Computed values

Sr6TaO8 [Fm-3m] was studied in r2SCAN, where its conventional cell volume equals 1057 Å³ and its number of formula units Z equals 4.